DFT results

## Sc5BiSe4 [No. 71], neutral Sc monovacancy (site 2 of 3), 30-atom cell
r2SCAN results
mean density of states in a window of roughly ±0.4 eV centred on EF: 0.508 states/eV per atom

## Al4Ge3 [Amm2]
r2SCAN results
density: 3.98 g/cm^3
formation energy with respect to competing phases: 23 meV per atom
cohesive energy Ec: 3.69 eV/atom
density of states at the Fermi level: 0.25 per eV per atom

## BiIn3S6 [No. 11]
r2SCAN and r2SCAN+rVV10 results
static dielectric constant: 43.4

## MgSc2O4 [No. 227], hole transport
HSE06 with spin–orbit coupling results
S at carrier concentration 1e+18 cm⁻³ and T = 600 K: 828 μV/K
S at carrier concentration 1e+19 cm⁻³ and T = 600 K: 629 μV/K
S at carrier concentration 1e+20 cm⁻³ and T = 600 K: 432 μV/K
S at carrier concentration 1e+21 cm⁻³ and T = 600 K: 239 μV/K

## TlAgB2Cl8 [R-3]
r2SCAN shifted to the HSE06 gap with spin–orbit coupling results
RI (long-wavelength limit): 1.86
ε_inf: 3.46
index of refraction at 589 nm: 1.89
long-wavelength birefringence: 0.003
birefringence at 589 nm: 0.003
Abbe number: 39

## aluminium nitride (AlN), substitutional Ca on the Al site paired with an Al monovacancy
r2SCAN results
remark: the host may rearrange around Ca_Al–v_Al(-1); Ca_Al–v_Al can rearrange into a lower defect; v_Al can rearrange into a lower defect
association energy (energy cost of separating the pair) for (Ca_Al-V_Al)¹⁻ from Ca_Al¹⁻ + V_Al⁰: 0.14 eV

## Ti6Co5Ir [No. 71]
r2SCAN results
calculated band gap Eg: 0.00 eV

## Ag2P2O5F2 [No. 15]
r2SCAN+rVV10 results
VB1–VB2 splitting: 0.00 eV